compound	theory	spacing [Å]
CuZn(110)/Zr-terminated orthorhombic perovskite-type CaZrO3(010)	r2SCAN+rVV10	2.42
Ni(111)/matlockite-type BiOCl(001)	r2SCAN+rVV10	2.36
Sc(0001)/HfO2(101) (tetragonal zirconia type)	r2SCAN+rVV10	1.07
CoAl(110)/Sr-terminated orthorhombic perovskite-type SrHfO3(101)	r2SCAN+rVV10	2.38